With HSE06 hybrid DFT, we obtain for Al4SiO8 [C2/m] a magnetic moment of 0.00 μB/formula unit.

With r²SCAN+rVV10, we obtain for Ba2NCl [R-3m, #166] a magnetic moment of 0.00 μB/formula unit.